Simulation summary

When Nb2PdPt3 in No. 25 is calculated with DFT (r2SCAN), the resistivity times mean free path along worst axis is 24.3 ×10⁻¹⁶ Ω m².
We ran DFT (r2SCAN) on Zn substituting for In in CuInSiTe4 in I-4 (1 in 5) and found that its lattice constant a is 6.183 Å, its lattice constant c is 11.38 Å, its mean distance from the doped site to its 4 nearest neighbours is 2.656 Å and its change in volume per atom is -1.829 %.
In the lab, AlPO4 (α-quartz type, P3121) shows a longitudinal speed of sound of 5.29 km/s (298 K, Hill average from single-crystal constants, ultrasonic pulse), a transverse speed of sound of 3.55 km/s (298 K, Hill average from single-crystal constants, ultrasonic pulse) and a Debye temperature of 492.5 K (298 K, from elastic constants, ultrasonic pulse). When moganite-type AlPO4 is calculated with DFT (r2SCAN), the bulk over shear modulus is 0.98, the longitudinal sound speed is 4.58 km/s, the transverse sound speed is 3.01 km/s, the mean sound speed is 3.30 km/s, the Debye temperature is 419 K and the minimum lattice thermal conductivity is 1.1 W/(m K).
When KErZnO3 in No. 63 is calculated with DFT (r2SCAN), the volume is 15.9 Å³ per atom.
When Ba3Pd2As2 in No. 71 is calculated with r2SCAN+rVV10, the elastic constant (C44) is 16.5 GPa, the elastic constant (C55) is 12.3 GPa and the elastic constant (C66) is 18.8 GPa.
We ran DFT (r2SCAN) on LaNiIn in P-62m and found that its interband ε2 (0.5 eV) is 61, its interband ε2 (0.75 eV) is 32, its interband ε2 (1 eV) is 27, its interband ε2 (1.25 eV) is 30, its interband ε2 (1.5 eV) is 24 and its interband ε2 (2 eV) is 19.
We ran DFT (r2SCAN) on SrScSi4N7 in No. 186 (at T = 600 K) and found that its lattice thermal conductivity (a) is 5.7 W/(m K), its lattice thermal conductivity (b) is 5.7 W/(m K) and its lattice thermal conductivity (c) is 6.4 W/(m K).
When Na2BeSnF6 in No. 1 is calculated with DFT (r2SCAN), the electron mass (at 16° from the normal to the ac plane) is 0.74 m_e, the electron mass (at 19° from c) is 1.1 m_e and the electron mass (at 12° from a) is 1.5 m_e.
We ran RPA+ on r2SCAN's orbitals on interstitial Al (Al(i)) diffusion in GaP (1+ charge state) and found that its migration barrier (in all three dimensions) is 1.33 eV.
We ran hybrid DFT (HSE06) on Sr2HfO4 in No. 55 and found that its theoretical band gap is 5.03 eV.
We ran DFT (r2SCAN) on SrZn3 in No. 63 and found that its interband ε2 (3 eV) is 12 and its interband ε2 (5 eV) is 3.5.
We ran DFT (r2SCAN) on In2GaAs2Bi in No. 8 (remark: metallic, and in good metals electrons carry most of the heat; the lattice part leaves out scattering by electrons, so may be too high) and found that its lowest optical phonon at the zone centre (negative if imaginary) is 33.78 cm⁻¹, its mean lattice thermal conductivity at 300 K is 6.123 W/(m K) and its mean lattice thermal conductivity at 300 K with a single isotope of each element is 6.134 W/(m K).
We ran r2SCAN+rVV10 on CaGeTe2 in No. 6 and found that its electron effective mass is 0.29 electron masses.
When K3GdF6 in No. 14 is calculated with DFT (r2SCAN) (remark: the magnetic order is undecided), the magnetic moment is 0.70 μB per atom.
We ran r2SCAN+U on CuZnV2O6 in No. 2 and found that its formation energy is -1.98 eV per atom.
When NiInCr4Se8 in F-43m is calculated with DFT (r2SCAN), the energy above hull is 0.0 meV/atom, the cohesive energy is 3.70 eV/atom and the density is 5.66 g/cm³.